Simulation summary

Calculations on monoclinic C4H7O2N (#4) with r²SCAN+rVV10 yield a single-crystal elastic constant C44 of 3.0 GPa, a single-crystal elastic constant C55 of 12.4 GPa, a single-crystal elastic constant C66 of 4.3 GPa, a single-crystal elastic constant C15 of 1.9 GPa, a single-crystal elastic constant C25 of -3.6 GPa and a single-crystal elastic constant C35 of 13.9 GPa.

With DFT-r2SCAN, we obtain for hexagonal Eu1 Ni5 (#191) a single-crystal elastic constant C11 of 207 GPa, a single-crystal elastic constant C12 of 104 GPa, a single-crystal elastic constant C13 of 94.6 GPa, a single-crystal elastic constant C33 of 289 GPa and a single-crystal elastic constant C44 of 75.4 GPa.

With DFT-r2SCAN, we obtain for Na17Al5O16 (Cm) a single-crystal elastic constant C46 of -0.6 GPa.

With DFT-r2SCAN, we obtain for monoclinic Ag2 As1 S2 (#12) a single-crystal elastic constant C44 of 8.3 GPa, a single-crystal elastic constant C55 of 7.8 GPa, a single-crystal elastic constant C66 of 6.1 GPa, a single-crystal elastic constant C15 of -1.0 GPa, a single-crystal elastic constant C25 of 1.4 GPa and a single-crystal elastic constant C35 of 7.5 GPa.

With DFT-r2SCAN, we obtain for TaNb8 (I4/mmm) a single-crystal elastic constant C11 of 256 GPa, a single-crystal elastic constant C12 of 138 GPa, a single-crystal elastic constant C13 of 138 GPa, a single-crystal elastic constant C33 of 256 GPa, a single-crystal elastic constant C44 of 19.2 GPa and a single-crystal elastic constant C66 of 19.6 GPa.

Calculations on tetragonal Ba1 In1 Mg2 Sn1 (#129) with DFT-r2SCAN yield a single-crystal elastic constant C11 of 69.5 GPa, a single-crystal elastic constant C12 of 19.2 GPa, a single-crystal elastic constant C13 of 25.0 GPa, a single-crystal elastic constant C33 of 71.8 GPa, a single-crystal elastic constant C44 of 25.8 GPa and a single-crystal elastic constant C66 of 26.2 GPa.

Calculations on monoclinic Cu1 Ni4 Sn1 (#12) with DFT-r2SCAN yield a single-crystal elastic constant C11 of 275 GPa, a single-crystal elastic constant C12 of 168 GPa, a single-crystal elastic constant C13 of 134 GPa, a single-crystal elastic constant C22 of 236 GPa, a single-crystal elastic constant C23 of 157 GPa and a single-crystal elastic constant C33 of 253 GPa.

With DFT-r2SCAN, we obtain for La3Mg7Ir4 (C2/m) a single-crystal elastic constant C44 of 41.8 GPa, a single-crystal elastic constant C55 of 25.7 GPa, a single-crystal elastic constant C66 of 32.3 GPa, a single-crystal elastic constant C15 of -2.0 GPa, a single-crystal elastic constant C25 of 2.2 GPa and a single-crystal elastic constant C35 of -3.1 GPa.

Calculations on Ga2Ge2O7 (C2/m) with DFT-r2SCAN yield a single-crystal elastic constant C46 of -18.2 GPa.

Calculations on BaAg2Bi2O6 (C2/m) with DFT-r2SCAN yield a single-crystal elastic constant C46 of 0.5 GPa.

Calculations on hexagonal As1 Ni1 P1 Zr2 (#194) with DFT-r2SCAN yield a single-crystal elastic constant C11 of 287 GPa, a single-crystal elastic constant C12 of 111 GPa, a single-crystal elastic constant C13 of 112 GPa, a single-crystal elastic constant C33 of 203 GPa and a single-crystal elastic constant C44 of 104 GPa.

With DFT-r2SCAN, we obtain for orthorhombic Ga2 Rh1 Y1 (#63) a single-crystal elastic constant C11 of 196 GPa, a single-crystal elastic constant C12 of 87.7 GPa, a single-crystal elastic constant C13 of 109 GPa, a single-crystal elastic constant C22 of 141 GPa, a single-crystal elastic constant C23 of 67.9 GPa and a single-crystal elastic constant C33 of 133 GPa.